Calculated properties

Ti2ON (space group #189), superlattice with a 2 + 2 repeat; PBEsol+DMFT; electronic heat capacity coefficient γ: 5.420 mJ/(mol K²)